First-principles data

BiMgO5Ta (Pbca) / r²SCAN / main component Vzz of the EFG tensor at Bi -57.5 ×10²¹ V/m² / (Vxx − Vyy)/Vzz at the Bi site 0.34 / absolute value of the nuclear quadrupole coupling constant of bismuth 587 MHz / highest nuclear quadrupole resonance frequency of bismuth 96.8 MHz / main component Vzz of the EFG tensor at Mg -1.44 ×10²¹ V/m² / (Vxx − Vyy)/Vzz at the Mg site 0.40
CuRbSe4Sm2 (Cmcm) / r2SCAN+rVV10 / main component Vzz of the EFG tensor at Rb -1.30 ×10²¹ V/m² / (Vxx − Vyy)/Vzz at the Rb site 0.87 / absolute value of the nuclear quadrupole coupling constant of rubidium 4.21 MHz / highest nuclear quadrupole resonance frequency of rubidium 2.35 MHz / main component Vzz of the EFG tensor at Cu -2.40 ×10²¹ V/m² / (Vxx − Vyy)/Vzz at the Cu site 0.95
AgCaSe4Sn2 (P2/m) / r2SCAN+rVV10 / main component Vzz of the EFG tensor at Ag 0.61 ×10²¹ V/m² / (Vxx − Vyy)/Vzz at the Ag site 0.55 / main component Vzz of the EFG tensor at Ca 0.31 ×10²¹ V/m² / (Vxx − Vyy)/Vzz at the Ca site 0.29 / absolute value of the nuclear quadrupole coupling constant of calcium 0.303 MHz / highest nuclear quadrupole resonance frequency of calcium 0.064 MHz
FNaNiO4S (C2/c) / r2SCAN+U / main component Vzz of the EFG tensor at F 10.3 ×10²¹ V/m² / (Vxx − Vyy)/Vzz at the F site 0.45
SnNS (P21/c) / r2SCAN+rVV10 / main component Vzz of the EFG tensor at Sn -19.1 ×10²¹ V/m² / (Vxx − Vyy)/Vzz at the Sn site 0.01 / main component Vzz of the EFG tensor at N -11.3 ×10²¹ V/m² / (Vxx − Vyy)/Vzz at the N site 0.02 / absolute value of the nuclear quadrupole coupling constant of nitrogen 5.59 MHz / highest nuclear quadrupole resonance frequency of nitrogen 4.22 MHz
Ba2LaNbO6 (R-3) / r²SCAN / main component Vzz of the EFG tensor at Ba 5.96 ×10²¹ V/m² / (Vxx − Vyy)/Vzz at the Ba site 0.00 / absolute value of the nuclear quadrupole coupling constant of barium 34.0 MHz / highest nuclear quadrupole resonance frequency of barium 17.0 MHz / main component Vzz of the EFG tensor at La 7.27 ×10²¹ V/m² / (Vxx − Vyy)/Vzz at the La site 0.00
BaNb7O9 (P4/mmm) / r²SCAN / main component Vzz of the EFG tensor at Ba 1.31 ×10²¹ V/m² / (Vxx − Vyy)/Vzz at the Ba site 0.00 / absolute value of the nuclear quadrupole coupling constant of barium 7.45 MHz / highest nuclear quadrupole resonance frequency of barium 3.72 MHz
CeCl8CuK2 (P-1) / r2SCAN+U+rVV10 / main component Vzz of the EFG tensor at K 0.94 ×10²¹ V/m² / (Vxx − Vyy)/Vzz at the K site 0.41 / absolute value of the nuclear quadrupole coupling constant of potassium 1.37 MHz / highest nuclear quadrupole resonance frequency of potassium 0.704 MHz / main component Vzz of the EFG tensor at Cu -12.3 ×10²¹ V/m² / (Vxx − Vyy)/Vzz at the Cu site 0.03
AgIrO4Pd (Imma) / r²SCAN / main component Vzz of the EFG tensor at Ag -7.37 ×10²¹ V/m²
Ag4LaMg8 (I4/mmm) / r²SCAN / main component Vzz of the EFG tensor at La 4.73 ×10²¹ V/m² / (Vxx − Vyy)/Vzz at the La site 0.00 / absolute value of the nuclear quadrupole coupling constant of lanthanum 23.5 MHz / highest nuclear quadrupole resonance frequency of lanthanum 5.04 MHz / main component Vzz of the EFG tensor at Ag -4.88 ×10²¹ V/m² / (Vxx − Vyy)/Vzz at the Ag site 0.80
Ba3Zn3Si2 (Cmcm) / r²SCAN / main component Vzz of the EFG tensor at Si 2.64 ×10²¹ V/m² / (Vxx − Vyy)/Vzz at the Si site 0.38
AlAu7Zn2 (C2/c) / r²SCAN / main component Vzz of the EFG tensor at Zn 1.73 ×10²¹ V/m² / (Vxx − Vyy)/Vzz at the Zn site 0.71 / absolute value of the nuclear quadrupole coupling constant of zinc 5.11 MHz / highest nuclear quadrupole resonance frequency of zinc 1.42 MHz / main component Vzz of the EFG tensor at Al 1.07 ×10²¹ V/m² / (Vxx − Vyy)/Vzz at the Al site 0.74
Cs2Mo5O16 (C2/c) / r²SCAN / main component Vzz of the EFG tensor at Cs 6.81 ×10²¹ V/m² / (Vxx − Vyy)/Vzz at the Cs site 0.39 / absolute value of the nuclear quadrupole coupling constant of cesium 0.565 MHz / highest nuclear quadrupole resonance frequency of cesium 0.119 MHz
AsGePd3 (Pmc2_1) / r²SCAN / main component Vzz of the EFG tensor at Ge 11.2 ×10²¹ V/m² / (Vxx − Vyy)/Vzz at the Ge site 0.39 / absolute value of the nuclear quadrupole coupling constant of germanium 53.2 MHz / highest nuclear quadrupole resonance frequency of germanium 8.76 MHz / main component Vzz of the EFG tensor at As -9.02 ×10²¹ V/m² / (Vxx − Vyy)/Vzz at the As site 0.25
Ba3GaSb3 (Pnma) / r2SCAN+rVV10 / main component Vzz of the EFG tensor at Ga -1.96 ×10²¹ V/m² / (Vxx − Vyy)/Vzz at the Ga site 0.88 / absolute value of the nuclear quadrupole coupling constant of gallium 8.09 MHz / highest nuclear quadrupole resonance frequency of gallium 4.54 MHz
C8H17ClF2N3O2P (P-1) / r2SCAN+rVV10 / main component Vzz of the EFG tensor at P 4.93 ×10²¹ V/m² / (Vxx − Vyy)/Vzz at the P site 0.60 / main component Vzz of the EFG tensor at Cl 35.9 ×10²¹ V/m² / (Vxx − Vyy)/Vzz at the Cl site 0.03 / absolute value of the nuclear quadrupole coupling constant of chlorine 70.9 MHz / highest nuclear quadrupole resonance frequency of chlorine 35.4 MHz